Simulation summary

According to DFT-r2SCAN, LiBiCl4 [I41/a] has a net magnetic moment μ of 0.00 μB/atom.
According to a fit to the RPA's screening (on r2SCAN's bands), LiAgI2 [I-42d] has a range-separation parameter of 1.15 Å⁻¹.
According to DFT-r2SCAN, BaNiO2 [Cmcm, orthorhombic] has a mass density of 5.46 g/cm³, an energy relative to competing phases of 47 meV/atom and an atomisation energy per atom of 5.11 eV/atom.
According to DFT-PBEsol, MgHgSe2 [R3m] has an E$_{form}$ of -0.70 eV/atom.
At the DFT-r2SCAN level, Sc$_3$Fe$_3$SiAs$_2$ [P-62m] shows a largest local moment of 2.40 Bohr magnetons, a μ_0M_s of 0.19 T, an absolute DOS spin polarization at E$_F$ of 19 % and an energy of the lowest non-ferromagnetic order relative to the ferromagnetic state of -7.4 meV per magnetic atom.
At the DFT-PBE level, LiAlS2 [I-42d] shows a mass density of 2.02 g/cm³, an energy relative to competing phases of 2 meV/atom and an atomisation energy per atom of 4.08 eV/atom.
At the HSE06@PBE level, GaAlN$_2$ (11-20) [P3m1] (thickness t = 6.3 Å) shows a calculated minimum direct band gap of 3.534 eV.
At the r2SCAN+U level, Na2MnGeO4 [Pc] shows a largest local moment of 4.04 Bohr magnetons, a μ_0M_s of 0.00 T and an energy of the lowest non-ferromagnetic order relative to the ferromagnetic state of -1 meV per magnetic atom.
According to an independent-particle absorption spectrum (r2SCAN+rVV10, shifted to HSE06's gap), Na$_3$VOS$_3$ [Cmc2$_1$] (gap: HSE06, wavelength: 589, thickness: 500) has a calculated absorption onset offset E$_{onset}$ − E$_g$ of 0.10 eV, a variation of the optical absorption onset with polarisation of 0.20 eV, a linear absorption coefficient at a wavelength of 589 nm of 0.00 per μm, a maximum theoretical power conversion efficiency (PCE) of a solar absorber layer 500 nm thick of 4.9 %, an index of refraction n for 589 nm light of 2.33 and a birefringence (λ = 589 nm) of 0.414.
According to r2SCAN+rVV10, Ra$_2$Hg$_2$Pb [Immm] has an E$_{form}$ of -0.53 eV/atom.
According to DFT-r2SCAN, YBS3 [P21/c] has a mass density of 3.36 g/cm³, an energy relative to competing phases of 24 meV/atom and an atomisation energy per atom of 5.26 eV/atom.
At the PET-OMat-S (machine-learned potential) level, MoW$_2$ [P-3m1] shows a mean atomic volume of 16.0 Å^3/atom.
At the DFT-r2SCAN level, MnPdAs [Pnma] shows a mass density of 8.16 g/cm³, an energy relative to competing phases of 30 meV/atom, an atomisation energy per atom of 3.83 eV/atom and a DOS at the Fermi level of 0.25 per eV per atom.
According to DFT-PBEsol, Mg$_4$Pt$_4$Ag$_2$Ge$_5$ [I-4] (wavelength: 633, thickness: 10) has a b* (yellowness/blueness) of 34, a chroma C* of 34, a fraction of incident solar radiation absorbed by a flat surface of 30 %, a luminous transmittance in daylight (10 nm film) of 51 %, a width of the photon-energy range with indefinite permittivity of 0.00 eV and a ΔR between polarizations at 633 nm of 1 points.
At the r2SCAN+rVV10 level, BaAu$_2$SnS$_4$ [C222$_1$] shows an elastic shear modulus of 15 GPa and a Young's modulus of 41 GPa.
At the r2SCAN+rVV10 level, Ba$_3$B$_2$Se$_6$ [C2/c] shows a mean atomic volume of 28.1 Å^3/atom.
According to r2SCAN+U, RbFe(SO$_4$)$_2$ [P-3] has a mass density of 3.24 g/cm³.
According to DFT-r2SCAN, Rb2SbCl6 [P4/mmm] has a mass density of 3.11 g/cm³, an energy relative to competing phases of -15 meV/atom and an atomisation energy per atom of 2.89 eV/atom.
At the r2SCAN+rVV10 level, anhydrous lithium hydroxide [P2$_1$3] shows a net magnetic moment μ of 0.00 μB/atom.
At the CHGNet 0.3.0 (machine-learned potential) level, hexagonal tungsten monocarbide [P-6m2] shows a lowest Γ-point phonon frequency excluding acoustic modes (imaginary reported as negative) of 373.1 cm⁻¹.
At the r2SCAN+rVV10 level, HI [P-421c] shows a V$_{zz}$(I) of 88.90 10²¹ V/m², an EFG asymmetry parameter η at I of 0.15 and a highest ¹²⁷I NQR frequency of 441.7 MHz.
At the HSE06@PBE level, thortveitite-type Mg2As2O7 [C2/m] shows a calculated bandgap energy of 4.93 eV.
At the r2SCAN (Freysoldt) level, three-coordinated vacancy in the polar phase of HfO$_2$ (Δμ(O) = −4.13 eV) shows a relaxation energy (1st e⁻) of 1.04 eV, an optical depth of the first trapped electron of 3.27 eV, an effective correlation energy U of 0.528 eV and a binding energy of 0.000 eV.
At the optB86b-vdW level, CsLiCl2 [P4/nmm] shows an E$_{form}$ of -2.12 eV/atom.